With WC, we obtain for W(Y) in tetragonal yttrium dicarbide (I4/mmm, #139) (substituted fraction x = 1/16) (remark: doubtful: it includes the strain energy of another functional's geometry) a substitution energy of 4.16 eV.

Calculations on tetragonal PaAs2 (P4/nmm, #129) with DFT-r2SCAN (remark: metallic, and in good metals electrons carry most of the heat) yield a bulk over shear modulus of 1.83, a longitudinal sound speed of 4.55 km/s, a transverse sound speed of 2.55 km/s, a mean sound speed of 2.84 km/s, a Debye temperature of 303 K and a minimum lattice thermal conductivity of 0.69 W/(m K).

With DFT-r2SCAN, we obtain for CrON (C2/m) an electrons per atom (filled shells, Cr 3d) of 4.1, a band centre from the valence band top (filled shells, Cr 3d) of -3.36 eV, an electrons per atom (filled shells, O 2p) of 4.9, a band centre from the valence band top (filled shells, O 2p) of -5.13 eV, an electrons per atom (filled shells, N 2p) of 3.5 and a band centre from the valence band top (filled shells, N 2p) of -5.32 eV.

With DFT-r2SCAN, we obtain for tetragonal GaPt2SrSi (P4/nmm, #129) a permittivity at 633 nm (ε1) of -11 and a permittivity at 633 nm (ε2) of 17.